Compound; Symmetry; Method; Result
rhombohedral Mg1 Mn1 O3; R-3; Boltzmann equation in the hybrid HSE06; "HSE06 BTE fraction of phonon thermal conductivity arising from intermode tunneling at 300 K 1.49 %; average phonon broadening relative to mode frequency at 300 K from the BTE with the HSE06 hybrid functional 0.85 %"
monoclinic Hg2 Ir1 Na3 O6; C2/m; r²SCAN; "average Bader volume per Na atom 8.2 Å3; average Bader volume per Hg atom 19.6 Å3; average Bader volume per Ir atom 11.2 Å3; average Bader volume per O atom 13.5 Å3"